Calculated properties

| Compound | Symmetry | System | Functional | Remark | Result |
|---|---|---|---|---|---|
| BaScSe2F | P4/mmm | - | r2SCAN+SOC | - | undoped conductivity over relaxation time (a, 600 K) 2.1e-05 ×10¹⁸ per Ω m s; undoped conductivity over relaxation time (a, 900 K) 0.0026 ×10¹⁸ per Ω m s; undoped conductivity over relaxation time (c, 600 K) 2.6e-06 ×10¹⁸ per Ω m s; undoped conductivity over relaxation time (c, 900 K) 0.00032 ×10¹⁸ per Ω m s |
| CaGa2SnO6 | R-3 | - | r²SCAN | - | gap slope with pressure 48.4 meV/GPa; computed gap slope with log volume -5.38 eV; computed least direct gap slope with log volume -5.54 eV; hydrostatic bulk modulus 111 GPa |
| Sr2Zn2O2TeS | P3m1, #156 | at 300 K | r²SCAN | - | median free path (heat carriers) 21 nm; median speed (heat carriers) 2.1 km/s; median lifetime (heat carriers) 11 ps |
| reidite (ZrSiO4) | I41/a, #88 | Zr_Si, in the growth that favours it most | r2SCAN with HSE06 band edges | - | formation energy with Fermi level in mid gap 0.95 eV |
| Zr3Pd4Si4 | Immm | - | r²SCAN | - | formation energy -0.94 eV/atom |
| Ti2GeC MAX phase | P63/mmc | - | r2SCAN+D4 | - | isotropic shear modulus 117 GPa; isotropic Young's modulus 285 GPa; isotropic Poisson's ratio 0.220; elastic constant C11 310 GPa; elastic constant C12 83.7 GPa; elastic constant C13 105 GPa |
| InGaZnO4 | P2/m | Li on Zn's site next to W on In's site, an ordered alloy | PBE0 | - | binding energy (positive if they attract) (Li_Zn(-1) + W_In(+2) → Li_Zn–W_In(+1)) 0.75 eV; binding energy (positive if they attract) (Li_Zn(-1) + W_In(+1) → Li_Zn–W_In(0)) 0.37 eV |
| C15b NdMgNi4 | - | - | r²SCAN | - | interband ε2 (3 eV) 11; interband ε2 (5 eV) 9.9 |
| gold tin bromide (Au2SnBr6) | R-3, #148 | at 4 GPa | HSE06+D3 | - | computed smallest direct gap 1.442 eV |
| SrY2H8 | Immm | - | r²SCAN | - | formation energy -0.67 eV/atom |
| Sc6Ni7Al16 | Fm-3m | - | r²SCAN | - | electrons outside the atoms per formula unit 0.11 |
| 4H-Ag | P63/mmc, #194 | - | EAM (force field) | - | lowest optical phonon at the zone centre (negative if imaginary) 52.22 cm⁻¹ |
| calcium rhenium fluoride (CaReF6) | R-3, #148 | +1% biaxial strain in the (11-20) plane | HSE06 | without LO-TO splitting | highest zone-center phonon 667 cm-1 |
| TiZr3S4Se4 | P3m1, #156 | +1% uniaxial strain along [1-100] | HSE06+D3 | - | volume 23.7 Å³/atom |
| platinum indium sulfide (PtInS4) | P-3m1, #164 | - | r2SCAN+rVV10 | - | volume 20.3 Å³/atom |
| Cu2GeO3 | Cc, #9 | holes | r2SCAN+SOC | The undoped crystal's own electrons and holes change the coefficient by 10 μV/K or more up to 10¹⁸ per cm³ at 300 K, up to 10²⁰ at 600 K and up to 10²¹ at 900 K, and the second set's often at heavier doping and lower temperature too. Those values, of which some even have their sign reversed, hang on the gap, and on giving electrons and holes the same relaxation time. r2SCAN usually makes a gap too narrow. HSE06 gives these bands a gap of 1.53 eV | highest power factor over relaxation time (300 K) 9.9 ×10¹⁰ W/(m K² s); highest power factor over relaxation time (600 K) 15 ×10¹⁰ W/(m K² s); highest power factor over relaxation time (900 K) 12 ×10¹⁰ W/(m K² s) |
| C8H8I2 | P21/c, #14 | - | HSE06 | - | computed least direct gap 3.46 eV; computed band gap with spin-orbit coupling 3.23 eV; computed least direct gap with spin-orbit coupling 3.39 eV |
| Mg2SnGeAs2P2 | C2, #5 | - | LDA | doubtful: it includes the strain energy of another functional's geometry | formation energy -0.27 eV/atom |
| L12 LaPd3 | Pm-3m, #221 | - | r²SCAN | - | colour CIELAB (L*) 77; colour CIELAB (a*) -3; colour CIELAB (b*) 1; colour CIELAB (C*) 3 |
| chromium rhenium oxide (CrRe2O8) | C2/m, #12 | - | r2SCAN+U+rVV10 | - | energy above hull 70 meV/atom; density 6.23 g/cm³; formation energy with spin-orbit coupling -1.817 eV/atom |
| Ag2Al2TeS3 | C2, #5 | Te_S, site 4c at 0.25 0.29 0.7, in the growth that favours it most | r2SCAN with HSE06 band edges | - | formation energy with Fermi level at valence band top (charge +2) 0.48 eV; formation energy with Fermi level at valence band top (charge +1) -0.37 eV; formation energy with Fermi level at valence band top (charge 0) 0.14 eV |
| yttrium mercury sulfide (Y2HgS4) | Fd-3m, #227 | - | r²SCAN | - | formation energy -1.77 eV/atom |
| molybdenum arsenide (MoAs2) | Cmc21, #36 | +2% biaxial strain in the (001) plane | r²SCAN | - | lattice constant a 3.342 Å; lattice constant b 12.00 Å; lattice constant c 5.248 Å; density 7.756 g/cm³; mean distance to the nearest neighbour 2.477 Å; shortest distance from As to its first shell of neighbours 2.413 Å |
| LiNbO3-type ZnGeO3 | R3c | interstitial O | HSE06 | - | transition level above valence band (+2/+1) 0.11 eV; transition level below conduction band (+2/+1) 3.57 eV; transition level above valence band (+1/0) 0.74 eV; transition level below conduction band (+1/0) 2.94 eV; transition level above valence band (0/-2) 3.28 eV; transition level below conduction band (0/-2) 0.40 eV |
| scandium zirconium nitride (Sc2ZrN2) | Immm, #71 | - | r²SCAN | - | volume 14.2 Å³/atom |
| nickel palladium selenide (NiPd3Se8) | C2/m, #12 | - | r2SCAN+rVV10 | - | unscreened plasma energy of free electrons 4.13 eV; least unscreened plasma energy over polarisations 3.90 eV; plasmonic quality −ε1/ε2 at 633 nm 0.33; sunlight absorbed by an opaque piece 33 %; daylight through a 10 nm film 18 % |
| Cs2Ga2O(BO3)2 | P21/c, #14 | - | r²SCAN | - | elastic constant (C46) -1.5 GPa |
| strontium iron nitride (Sr3FeN3) | Cmcm, #63 | at 300 K | r²SCAN | - | lattice thermal conductivity within one 100 nm grain (a) 2.3 W/(m K); lattice thermal conductivity within one 100 nm grain (b) 2.4 W/(m K); lattice thermal conductivity within one 100 nm grain (c) 3.2 W/(m K) |
| MgAg2Ga2 | R-3m | - | r²SCAN | - | plasma frequency 7.60 eV; rms Fermi velocity 12.1 ×10⁵ m/s; resistivity times mean free path 10.5 ×10⁻¹⁶ Ω m²; lowest plasma frequency 7.10 eV; highest plasma frequency 8.51 eV; resistivity times mean free path along best axis 8.62 ×10⁻¹⁶ Ω m² |
| ilmenite-type CuVO3 | R-3 | - | r2SCAN-L | - | computed smallest direct gap 0.695 eV |
| mercury tin bromide (Hg2SnBr8) | C2/m, #12 | - | r2SCAN+rVV10 | - | formation energy -0.56 eV/atom |
| intermetallic Ba3Ga4 | Immm, #71 | - | r²SCAN | the magnetic order is undecided | largest atomic moment 0.02 μB; magnetisation 0.02 T; size of the spin polarisation at Fermi level 9 % |